DFT results

an independent-particle absorption spectrum (r2SCAN+rVV10, shifted to HSE06's gap) gives Cs3Ge2Br9 (#156) a birefringence at 589 nm of 0.254, a refractive index at 589 nm of 1.46 and a computed height of the onset of absorption above the band gap of 0.32 eV.
an independent-particle absorption spectrum (r2SCAN+rVV10, shifted to HSE06's gap) gives LiInP2Se6 (#163) a birefringence at 589 nm of 0.455, a refractive index at 589 nm of 2.96 and a computed height of the onset of absorption above the band gap of 0.66 eV.
an independent-particle absorption spectrum (r2SCAN+rVV10, shifted to HSE06's gap) predicts that LiScIn2Br6 (Fm-3m) has a birefringence at 589 nm of 0.000, a refractive index at 589 nm of 2.21 and a computed height of the onset of absorption above the band gap of 0.21 eV.
an independent-particle absorption spectrum (r2SCAN+rVV10, shifted to HSE06's gap) predicts that Cs2AgScCl6 (cesium silver scandium chloride) (#225) has a birefringence at 589 nm of 0.000, a refractive index at 589 nm of 1.83 and a computed height of the onset of absorption above the band gap of 0.02 eV.
an independent-particle absorption spectrum (r2SCAN+rVV10, shifted to HSE06's gap) gives ThTiCl8 (thorium titanium chloride) (#5) a birefringence at 589 nm of 0.107, a refractive index at 589 nm of 1.98 and a computed height of the onset of absorption above the band gap of 0.11 eV.
an independent-particle absorption spectrum (r2SCAN+rVV10, shifted to HSE06's gap) gives Cs3BAs2 (#15) a birefringence at 589 nm of 1.018, a refractive index at 589 nm of 2.56 and a computed height of the onset of absorption above the band gap of 0.10 eV.
an independent-particle absorption spectrum (r2SCAN, shifted to HSE06's gap) predicts that K3Sb4O10(BO3) (#2) has a birefringence at 589 nm of 0.020, a refractive index at 589 nm of 1.76 and a computed height of the onset of absorption above the band gap of 0.73 eV.
an independent-particle absorption spectrum (r2SCAN, shifted to HSE06's gap) predicts that SnMoO4 (P213) has a birefringence at 589 nm of 0.000, a refractive index at 589 nm of 2.25 and a computed height of the onset of absorption above the band gap of 0.01 eV.
an independent-particle absorption spectrum (r2SCAN, shifted to HSE06's gap) gives K4SeS (#166) a birefringence at 589 nm of 0.001, a refractive index at 589 nm of 1.86 and a computed height of the onset of absorption above the band gap of 0.20 eV.
an independent-particle absorption spectrum (r2SCAN, shifted to HSE06's gap) predicts that SbOCl (#14) has a birefringence at 589 nm of 0.081, a refractive index at 589 nm of 2.09 and a computed height of the onset of absorption above the band gap of 0.21 eV.
an independent-particle absorption spectrum (r2SCAN, shifted to HSE06's gap) gives CsF5 (Imm2) a birefringence at 589 nm of 0.667, a refractive index at 589 nm of 1.81 and a computed height of the onset of absorption above the band gap of 0.06 eV.
an independent-particle absorption spectrum (r2SCAN+rVV10, shifted to HSE06's gap) gives Cs2Te3 (cesium telluride) (#36) a birefringence at 589 nm of 1.437, a refractive index at 589 nm of 3.30 and a computed height of the onset of absorption above the band gap of 0.10 eV.